Task: estimate the DFT (PBE) result for Nb4C4N (Cm).
Answer: unit cell volume 218.9 Å³, number of atoms in the cell 18 and volume per atom 12.16 Å³

Task: estimate the DFT-LDA result for trigonal ScGaSb₂ (P3m1, #156).
Answer: unit cell volume (4 atoms) 124.5 Å³

Q: What does HSE06 hybrid DFT give for BaInAl3 (F222)?
A: The unit cell volume is 500.9 Å³, the number of formula units Z is 4 and the volume per atom is 25.05 Å³.

Q: What does r²SCAN+rVV10 give for Co2Pd5Pt (I4/mmm)?
A: The unit cell volume (16 atoms) is 225.7 Å³.

Q: What does WC give for gamma-PbGe₄O₉?
A: The unit cell volume is 360.2 Å³ and the number of atoms in the cell is 28.

Task: estimate the r2SCAN meta-GGA result for triclinic GdY₂Sc₃O₆(O₂)₃ (P1, #1).
Answer: unit cell volume (18 atoms) 212.9 Å³

Task: estimate the PET-OMat-S (machine-learned potential) result for hexagonal Au₂Ga₂Sb (P6₃/mmc, #194).
Answer: unit cell volume (Z = 2) 216.0 Å³ and volume per atom 21.60 Å³

Q: What does r²SCAN+D3(BJ) give for trigonal In₅Ga₃Se₈ (P3m1, #156)?
A: The unit cell volume (16 atoms) is 441.4 Å³.

Task: estimate the r2SCAN meta-GGA result for InTaF3 (P-1).
Answer: unit cell volume (80 atoms) 1559 Å³ and volume per atom 19.49 Å³

Q: What does DFT (PBEsol) give for cubic Cr₄Ru₈Be₃Sn (Pm3̄m, #221)?
A: The unit cell volume (Z = 1) is 197.8 Å³.

Q: What does MACE-MPA-0 (machine-learned potential) give for Ni2In-type Cu₂In?
A: The unit cell volume (6 atoms) is 93.29 Å³.

Q: What does DFT (PBE) give for monoclinic YSc₂Ga₃N₆ (C2/m, #12)?
A: The unit cell volume (Z = 2) is 280.5 Å³.